Calculated properties

HSE06 gives a strontium atom occupying a hafnium lattice site neighboring a fluorine atom occupying an oxygen lattice site in monoclinic HfO₂ (space group P2₁/c) (remark: the host may rearrange around F_O–Sr_Hf(+1)) a magnetic moment (q = +1) of 0 μB. HSE06 gives Al on Si's site next to Ge on Si's site in β-Si3N4 (space group P63/m) a magnetic moment (q = 0) of 1 μB and a magnetic moment (q = -1) of 0 μB. HSE06 gives a hydrogen interstitial neighboring a nitrogen atom occupying an oxygen lattice site in hafnon (HfSiO₄) (remark: N_O–H_i(+6) may not be converged; the host may rearrange around N_O–H_i(+6)) a magnetic moment (q = +6) of 0 μB. HSE06 gives a zirconium atom occupying a silicon lattice site neighboring a magnesium atom occupying a silicon lattice site in alpha-quartz SiO₂ a magnetic moment (q = -2) of 0 μB. HSE06 predicts that a sulfur atom occupying an arsenic lattice site neighboring a sulfur atom occupying an arsenic lattice site in zinc-blende GaAs (remark: the host may rearrange around S_As–S_As(0)) has a magnetic moment (q = 0) of 0 μB. HSE06 predicts that vanadium (V, which isn't a vacancy) on Si's site next to a vacancy of Si in 4H-SiC (space group P63mc) (remark: V_Si–v_Si(+1) can rearrange into a lower defect; V_Si–v_Si can rearrange into a lower defect; another spin is within 0.1 eV) has a magnetic moment (q = +1) of 0 μB.